First-principles data

compound & space group & case & theory & result \\
\hline
orthorhombic RaNiO$_{2}$ & Cmcm, #63 & temperature: 300 & Boltzmann equation in r2SCAN+rVV10 & average κ$_{L}$ at 300 K (BTE, r2SCAN) 7.24 W/mK \\
Na5BiMo4O16 & I41/a & temperature: 300 & Boltzmann equation in r2SCAN & average κ$_{L}$ at 300 K (BTE, r2SCAN) 1.09 W/mK; minimum over directions of the lattice thermal conductivity κ$_{l}$ at 300 K from r2SCAN Boltzmann transport 1.06 W/mK; r2SCAN Boltzmann-transport lattice thermal conductivity anisotropy (highest/lowest direction) at 300 K 1.08; mean relative phonon linewidth at 300 K (r2SCAN) 5.2 %; wave-like tunneling fraction of the lattice thermal conductivity at 300 K calculated with r2SCAN 44 % \\